Calculated properties

W2GeSi (space group P-6m2) was studied in revPBE, where its unit cell volume equals 63.02 Å³ and its number of formula units Z equals 1.

Within MACE-MPA-0 (machine-learned potential), YAu2Sn intermetallic (space group Fm-3m) is found to have a unit cell volume of 355.0 Å³ and a number of atoms in the cell of 16.

Within DFT-PBEsol, Mg2SeTe (space group P3m1) is found to have a unit cell volume of 118.4 Å³ and a number of formula units Z of 1.

InGa3AlAs5 (space group Imm2) was studied in r2SCAN+D4, where its unit cell volume equals 471.9 Å³, its number of formula units Z equals 2 and its volume per atom equals 23.59 Å³.

Within DFT (LDA), LiNaTeF6 (space group P312) is found to have a unit cell volume (Z = 1) of 112.0 Å³.

NbMo (space group Fd-3m) was studied in DFT-r2SCAN, where its unit cell volume (16 atoms) equals 266.2 Å³.

hexagonal CuSe was studied in vdW-DF3-opt2, where its unit cell volume equals 241.1 Å³ and its number of atoms in the cell equals 12.

Within DFT-PBEsol, the magnesium zirconium fluoride MgZrF6 (space group C2/m) is found to have a unit cell volume of 254.8 Å³ and a number of atoms in the cell of 16.

Within DFT-r2SCAN, the calcium lanthanum vanadium oxide Ca2LaVO6 (space group Cmc2_1) is found to have a unit cell volume (Z = 4) of 588.0 Å³.

MnSiN2 (space group I-42d) was studied in DFT-r2SCAN, where its unit cell volume (32 atoms) equals 346.6 Å³ and its volume per atom equals 10.83 Å³.

Within DFT-r2SCAN, AgNa2AsO4 (space group I-4) is found to have a unit cell volume (16 atoms) of 223.1 Å³.

Sn2CdMgSbAs3 (space group Cm) was studied in DFT-PBEsol, where its unit cell volume equals 466.5 Å³ and its number of formula units Z equals 2.

Within r2SCAN+U+rVV10, CrNH3F3 (space group Aem2) is found to have a unit cell volume (Z = 4) of 286.1 Å³ and a volume per atom of 8.940 Å³.

HfAlIr2 intermetallic (space group Fm-3m) was studied in DFT-PBEsol, where its unit cell volume equals 247.8 Å³ and its number of formula units Z equals 4.

Within DFT-r2SCAN, the barium indium tin hydride BaInSnH (space group P3m1) is found to have a unit cell volume (4 atoms) of 107.3 Å³.

Ga2ZnSe2S2 (space group P-42_1m) was studied in DFT-r2SCAN, where its unit cell volume (14 atoms) equals 313.6 Å³ and its volume per atom equals 22.40 Å³.